Crystal  Space group  Functional  Result
TiAlAgTe4  I-4, tetragonal  GGA-PBEsol  unit cell volume (Z = 2) 431.2 Å³
Zn4RbAs3  P4/mmm, tetragonal  DFT-LDA  unit-cell volume (Z = 1) 165.9 Å³
Ga2OTeI2  Pmm2, orthorhombic  rev-vdW-DF2  volume of the unit cell 152.5 Å³; number of formula units Z 1; volume per atom 25.41 Å³
BiTlSb  P63/mmc, hexagonal  r²SCAN+rVV10  unit cell volume (6 atoms) 179.5 Å³; volume per atom 29.91 Å³
YLaO3  Imma, orthorhombic  r²SCAN  conventional cell volume 309.2 Å³; number of formula units Z 4
RuCaO4  P2/c, monoclinic  r²SCAN  unit-cell volume 146.6 Å³; number of atoms in the cell 12
ScTeCl  Pmmn, orthorhombic  r²SCAN  cell volume 179.7 Å³; number of formula units Z 2
W2MoHf3C3N3  P31m, trigonal  MACE-MPA-0 (machine-learned potential)  unit cell volume 135.1 Å³; number of atoms in the cell 12
Ge2BiSb3S8  C222, orthorhombic  GGA-PBE  cell volume 669.5 Å³; number of formula units Z 2
In3Y2N5  Immm, orthorhombic  r²SCAN  unit cell volume (Z = 2) 270.2 Å³
cubic SnSrO3  -  GGA-PBEsol  unit-cell volume (Z = 1) 67.13 Å³
NbZr5  P-62m, hexagonal  r²SCAN  cell volume 135.2 Å³; number of formula units Z 1